{"formula": "MgNiAl", "sg": "Imma", "xc": "r2SCAN", "electric field gradient (EFG) V_zz at magnesium nuclei [×10²¹ V/m²]": -0.56, "EFG asymmetry parameter η at the Mg site": 0.19, "magnitude of the Mg quadrupole coupling constant [MHz]": 2.67, "highest nuclear quadrupole resonance frequency of magnesium [MHz]": 0.797, "electric field gradient (EFG) V_zz at nickel nuclei [×10²¹ V/m²]": -3.65, "EFG asymmetry parameter η at the Ni site": 0.26}